DFT results

glassy (TiO₂)₀.₄₅₈(ZrO₂)₀.₃₃₇(Y₂O₃)₀.₁₂₇(Lu₂O₃)₀.₀₇₈
functional: r²SCAN+rVV10
remark: a learned potential made the glass
harmonic specific heat at 500 K: 0.551 kJ/(kg K)
harmonic specific heat at 600 K: 0.569 kJ/(kg K)

UMn₂Ge₂ (I4/mmm)
functional: r2SCAN
maximum spin moment within an atomic sphere: 3.54 μ_B